DFT results

## Al6TiSc5 (space group #71)
r2SCAN results
mean Bader basin volume (Sc): 12.5 Å³
mean Bader basin volume (Ti): 14.2 Å³
mean Bader basin volume (Al): 24.4 Å³

## TiPtIn2 (space group Cmcm)
r2SCAN results
mean Bader basin volume (Ti): 12.7 Å³
mean Bader basin volume (Pt): 25.2 Å³
mean Bader basin volume (In): 20.5 Å³